Simulation summary

When Li$_2$ZnCl$_4$ (I$\bar{4}$2m) is calculated with r²SCAN+rVV10, the magnetic moment is 0.00 μB/formula unit.
We ran r²SCAN+rVV10 on HgCdZn (Fmmm) and found that its magnetic moment is 0.00 μB/formula unit.
When Ce$_3$InH (Pm$\bar{3}$m) is calculated with PBE, the magnetic moment is 3.84 μB/formula unit.
We ran r2SCAN on V$_2$NiPt$_8$ (Immm) and found that its magnetic moment is 0.68 μB/formula unit.
When Mn8P2Sb5As (Cm) is calculated with PBEsol (remark: another spin order may be lower), the magnetic moment is 14.84 μB/formula unit.
We ran r2SCAN on Ti$_2$MoAl (P4/mmm) and found that its magnetic moment is 0.00 μB/formula unit.
When Mn$_2$GeSe$_4$ (I$\bar{4}$2m) is calculated with HLE16, the magnetic moment is 0.00 μB/formula unit.
When FeCo$_2$Zn (Fm$\bar{3}$m) is calculated with LDA, the magnetic moment is 4.59 μB/formula unit.